Computed values

compound & space group & method & calculated Eg [eV] \\
\hline
GdHCl2 & P63/mmc & hybrid DFT (HSE06) & 5.3 \\